Calculated properties

Y3CuS2 in Immm by r2SCAN → incompressibility 83 GPa
rhombohedral ScCoH₆ (scandium cobalt hydride) in R3̄m, No. 166 by PBEsol → incompressibility 100 GPa
tetragonal MnRhSn₄ intermetallic in I422, No. 97 by r2SCAN → incompressibility 86 GPa
monoclinic Fe₇Ni₃ intermetallic in C2/m, No. 12 by r2SCAN → incompressibility 186 GPa
monoclinic Ca₂PdSn₂ intermetallic in C2/m, No. 12 by r2SCAN → incompressibility 57 GPa
alpha-titanium by PBE0 → incompressibility 130 GPa [expt.: bulk modulus 107 GPa (hcp, polycrystal)]
NbNi7 in Fm-3m by SevenNet-0 (machine-learned potential) → incompressibility 215 GPa
La2P4O13 in C2/c by r2SCAN → incompressibility 56 GPa
Mn3Fe3Ga2 in Pmmm by r2SCAN → incompressibility 122 GPa
tetragonal Y₅AuSe₄ (yttrium gold selenide) in I4/m, No. 87 by SevenNet-l3i5 (machine-learned potential) → incompressibility 59 GPa
ScCo6Ge6 in P-62m by r2SCAN → incompressibility 173 GPa
orthorhombic K₂P₃ (potassium phosphide) in Fddd, No. 70 by r²SCAN+rVV10 → incompressibility 21 GPa